Simulation summary

## ordered HgSe0.75S0.25 (R3m, #160)
HISS results
band gap calculated with HISS: 0.17 eV
calculated HISS minimum direct gap minus fundamental gap: 0.00 eV

## Th2Zn6Lu2O6S7 (Amm2, #38)
HISS results
band gap calculated with HISS: 3.72 eV
calculated HISS minimum direct gap minus fundamental gap: 0.00 eV